scandium aluminum fluoride ScAlF6 (Fm-3m) by DFT (r2SCAN) → zz component of the Sc electric-field-gradient tensor in its principal axis system 0.00 ×10²¹ V/m², zz component of the Al electric-field-gradient tensor in its principal axis system 0.00 ×10²¹ V/m², zz component of the F electric-field-gradient tensor in its principal axis system 9.30 ×10²¹ V/m², F-site field-gradient asymmetry parameter 0.00
TlPt(SO4)2 (C2/m) by DFT (r2SCAN) → zz component of the Tl electric-field-gradient tensor in its principal axis system -7.85 ×10²¹ V/m², Tl-site field-gradient asymmetry parameter 0.25, zz component of the S electric-field-gradient tensor in its principal axis system -3.64 ×10²¹ V/m², S-site field-gradient asymmetry parameter 0.38, modulus of the sulfur nuclear quadrupole coupling e²Qq/h 6.12 MHz, max. NQR freq. (S) 3.13 MHz
K2CaAs2O7 (P21/c) by DFT (r2SCAN) → zz component of the Ca electric-field-gradient tensor in its principal axis system -0.66 ×10²¹ V/m², Ca-site field-gradient asymmetry parameter 0.70, modulus of the calcium nuclear quadrupole coupling e²Qq/h 0.647 MHz, max. NQR freq. (Ca) 0.132 MHz
Ga2Se2S (Cc) by DFT (r2SCAN) → zz component of the S electric-field-gradient tensor in its principal axis system -14.5 ×10²¹ V/m², S-site field-gradient asymmetry parameter 0.60, modulus of the sulfur nuclear quadrupole coupling e²Qq/h 24.3 MHz, max. NQR freq. (S) 12.8 MHz
C5H12ClNO (P21/c) by r2SCAN+rVV10 → zz component of the O electric-field-gradient tensor in its principal axis system -12.2 ×10²¹ V/m², O-site field-gradient asymmetry parameter 0.85, modulus of the oxygen nuclear quadrupole coupling e²Qq/h 7.57 MHz, max. NQR freq. (O) 2.05 MHz, zz component of the N electric-field-gradient tensor in its principal axis system -9.36 ×10²¹ V/m², N-site field-gradient asymmetry parameter 0.19
intermetallic Ca2Cu3AuSn4 (P-4m2) by DFT (r2SCAN) → zz component of the Ca electric-field-gradient tensor in its principal axis system 0.77 ×10²¹ V/m², Ca-site field-gradient asymmetry parameter 0.10, modulus of the calcium nuclear quadrupole coupling e²Qq/h 0.755 MHz, max. NQR freq. (Ca) 0.162 MHz
intermetallic Mg3In6Ga2 (I4/mmm) by DFT (r2SCAN) → zz component of the Ga electric-field-gradient tensor in its principal axis system -2.26 ×10²¹ V/m², Ga-site field-gradient asymmetry parameter 0.00, modulus of the gallium nuclear quadrupole coupling e²Qq/h 9.35 MHz, max. NQR freq. (Ga) 4.67 MHz
intermetallic Y4RhCu2Zn (R-3m) by DFT (r2SCAN) → zz component of the Rh electric-field-gradient tensor in its principal axis system 1.40 ×10²¹ V/m², Rh-site field-gradient asymmetry parameter 0.00, zz component of the Cu electric-field-gradient tensor in its principal axis system 0.18 ×10²¹ V/m², Cu-site field-gradient asymmetry parameter 0.00, modulus of the copper nuclear quadrupole coupling e²Qq/h 0.959 MHz, max. NQR freq. (Cu) 0.479 MHz
yttrium manganese palladium oxide Y2MnPdO6 (P21/c) by r2SCAN+U → zz component of the Y electric-field-gradient tensor in its principal axis system -8.31 ×10²¹ V/m², Y-site field-gradient asymmetry parameter 0.62, zz component of the Mn electric-field-gradient tensor in its principal axis system 1.25 ×10²¹ V/m², Mn-site field-gradient asymmetry parameter 0.44, modulus of the manganese nuclear quadrupole coupling e²Qq/h 9.95 MHz, max. NQR freq. (Mn) 2.88 MHz
intermetallic AgAuSn3 (C2/c) by DFT (r2SCAN) → zz component of the Ag electric-field-gradient tensor in its principal axis system 2.98 ×10²¹ V/m², Ag-site field-gradient asymmetry parameter 0.60
GeN2I2 (C2/m) by r2SCAN+rVV10 → zz component of the Ge electric-field-gradient tensor in its principal axis system 0.36 ×10²¹ V/m², Ge-site field-gradient asymmetry parameter 0.10, modulus of the germanium nuclear quadrupole coupling e²Qq/h 1.71 MHz, max. NQR freq. (Ge) 0.285 MHz, zz component of the N electric-field-gradient tensor in its principal axis system -11.5 ×10²¹ V/m², N-site field-gradient asymmetry parameter 0.00
Sc3PtGaAl2Ge2 (Amm2) by DFT (r2SCAN) → zz component of the Ga electric-field-gradient tensor in its principal axis system -5.25 ×10²¹ V/m², Ga-site field-gradient asymmetry parameter 0.31, modulus of the gallium nuclear quadrupole coupling e²Qq/h 21.7 MHz, max. NQR freq. (Ga) 11.0 MHz, zz component of the Al electric-field-gradient tensor in its principal axis system -1.95 ×10²¹ V/m², Al-site field-gradient asymmetry parameter 0.53